{"formula": "Sr₂Au₂Bi", "sg": "Immm", "xc": "HSE06", "theoretical band gap [eV]": 0.00}
{"formula": "Cd₅ZnO₆", "sg": "C2/m", "xc": "r²SCAN+SOC", "remark": "The undoped crystal's own electrons and holes change the coefficient by 10 μV/K or more up to 10¹⁹ per cm³ at 300 K, up to 10²⁰ at 600 K and up to 10²⁰ at 900 K, and the second set's often at heavier doping and lower temperature too. Those values, of which some even have their sign reversed, hang on the gap, and on giving electrons and holes the same relaxation time. r2SCAN usually makes a gap too narrow. HSE06 gives these bands a gap of 1.02 eV", "undoped Seebeck coefficient (third, 300 K) [μV/K]": -222, "undoped Seebeck coefficient (third, 600 K) [μV/K]": -111, "undoped Seebeck coefficient (third, 900 K) [μV/K]": -86}
{"formula": "Mg₁₄InBi", "sg": "P-6m2", "case": "neutral vacancy on the magnesium sublattice (next to 12 Mg), 48-site supercell", "xc": "v2-sregTM", "remark": "doubtful", "density of states within about 0.4 eV of the Fermi level [states/eV per atom]": 0.408}
{"formula": "CoRu2Si3", "sg": "P212121", "xc": "r2SCAN", "theoretical band gap [eV]": 0.00}
{"formula": "TbBi2O4Br", "sg": "P4/mmm", "case": "Sn on Bi's site, in the growth that favours it most", "xc": "r²SCAN with HSE06 band edges", "formation energy with Fermi level at valence band top (charge 0) [eV]": 1.27, "formation energy with Fermi level at valence band top (charge -1) [eV]": 2.88}
{"formula": "Tl₂PbP₂O₇", "sg": "R32", "xc": "r2SCAN", "volume [Å³/atom]": 17.0}
{"formula": "C₁₀H₁₁Br₂CuNO₅S", "sg": "P-1", "xc": "r²SCAN+rVV10", "mean Bader charge (N) [e]": -1.26, "mean Bader charge (H) [e]": 0.13, "mean Bader charge (Cu) [e]": 1.22, "mean Bader charge (C) [e]": 0.20, "mean Bader charge (O) [e]": -1.31, "mean Bader charge (S) [e]": 3.32}
{"formula": "PaFe3B", "sg": "Pm-3m", "xc": "r2SCAN", "interband ε2 (3 eV)": 24, "interband ε2 (5 eV)": 10}
{"formula": "SrCaPt₃Zn", "sg": "R3m", "xc": "r2SCAN", "volume [Å³/atom]": 19.1}
{"formula": "Ti₃In₅", "sg": "Pmmm", "xc": "r2SCAN", "shear modulus [GPa]": 50.0, "Young's modulus [GPa]": 125, "Poisson ratio": 0.25, "density [g/cm³]": 7.42, "hydrostatic bulk modulus [GPa]": 84.9, "universal anisotropy index": 0.15}
{"formula": "KLiYF₅ (potassium lithium yttrium fluoride)", "sg": "P2₁/c", "case": "fluorine self-interstitial, growth conditions giving the lowest defect formation energy", "xc": "r²SCAN with HSE06 band edges", "formation energy with Fermi level at valence band top (charge 0) [eV]": 1.73, "formation energy with Fermi level at valence band top (charge -1) [eV]": 4.03}
{"formula": "ordered Sn₀.₅Ge₀.₂₅Si₀.₂₅", "sg": "C2/m", "xc": "MACE-MPA-0 (machine-learned potential)", "bulk modulus [GPa]": 54}